Computed values

We ran r2SCAN meta-GGA on WTlRbO4 (C2/m) and found that its cell volume V is 578.8 Å³ and its number of atoms in the cell is 28.
When Sn4Ag2Cu (C2/m) is calculated with r2SCAN+rVV10, the cell volume V (14 atoms) is 303.7 Å³ and the volume per atom is 21.69 Å³.
When ordered Ca0.8Sr0.2Te (R-3m) is calculated with r2SCAN meta-GGA, the cell volume V (hexagonal axes) is 1008 Å³ and the number of atoms in the cell is 30.
We ran r2SCAN meta-GGA on BiO2 (Pnna) and found that its cell volume V (24 atoms) is 357.4 Å³.
We ran PET-OMat-S (machine-learned potential) on CuPd2Ta (I4/mmm) and found that its cell volume V (Z = 2) is 119.0 Å³.
When RbMgInCl6 (P312) is calculated with DFT (PBEsol), the cell volume V is 268.2 Å³ and the number of atoms in the cell is 9.
When MgP2 (Pna21) is calculated with r2SCAN meta-GGA, the cell volume V is 277.3 Å³, the number of formula units Z is 4 and the volume per atom is 23.11 Å³.
When Cu2VO7As (Cm) is calculated with r2SCAN+U+rVV10, the cell volume V (22 atoms) is 269.3 Å³.
When LaNi3Cu2Ge3 (Cmcm) is calculated with r2SCAN meta-GGA, the cell volume V (36 atoms) is 551.9 Å³.
We ran vdW-DF3-opt1 on K2NiF4-type Ca2SiO4 (I4/mmm) and found that its cell volume V (Z = 2) is 147.9 Å³.
We ran DFT (PBEsol) on NbTi2CN2 (P3m1) and found that its cell volume V (Z = 1) is 59.46 Å³.
We ran r2SCAN meta-GGA on BiSrO3 (P21/c) and found that its cell volume V (Z = 4) is 309.6 Å³ and its volume per atom is 15.48 Å³.
We ran rev-vdW-DF2 on BTe (P-3m1) and found that its cell volume V (Z = 2) is 84.34 Å³.
We ran HISS on AlCr (Fd-3m) and found that its cell volume V is 245.6 Å³ and its number of formula units Z is 8.
We ran r2SCAN meta-GGA on SrNiGe2 (R-3m) and found that its cell volume V (hexagonal axes) is 242.6 Å³ and its number of formula units Z is 3.
When CdGe3I8 (R-3m) is calculated with rVV10, the cell volume V (hexagonal axes) is 1322 Å³ and the number of formula units Z is 3.